Computed values

With r²SCAN, we obtain for Ag<sub>5</sub>Li<sub>3</sub> in P4/mmm (under 12 GPa pressure) a density of states within about 0.2 eV of the Fermi level of 0.303 states/eV per atom.